KZn₂(BO₃)Br₂ (No. 155) by r2SCAN => 11 component of the elastic stiffness tensor in Voigt notation 89.6 GPa, 12 component of the elastic stiffness tensor in Voigt notation 36.4 GPa, 13 component of the elastic stiffness tensor in Voigt notation 20.4 GPa, 33 component of the elastic stiffness tensor in Voigt notation 31.6 GPa, 44 component of the elastic stiffness tensor in Voigt notation 6.3 GPa, 14 component of the elastic stiffness tensor in Voigt notation 3.1 GPa